DFT results

* full-Heusler Ni2VSn: r²SCAN+D3 cell volume V (Z = 4) 214.2 Å³
* Mg3Be4P4S [R-3m]: r²SCAN+rVV10 conventional cell volume (hexagonal axes, 36 atoms) 530.6 Å³
* TlLuAu2Br6 [P1]: HSEsol unit-cell volume 346.1 Å³, number of formula units Z 1
* cubic K3AlF6: r²SCAN+rVV10 unit cell volume (40 atoms) 612.8 Å³
* Sc2PbS4 [Pnma]: PBE unit-cell volume 612.2 Å³, number of formula units Z 4
* La2CdIn5 [P4/mmm]: r²SCAN+rVV10 cell volume 211.0 Å³, number of formula units Z 1
* Ti3N [P6_222]: r2SCAN unit cell volume (12 atoms) 165.5 Å³
* Be2CdHgSe4 [I-4]: MACE-MPA-0+D3(BJ) (machine-learned potential) unit cell volume 351.4 Å³, number of atoms in the cell 16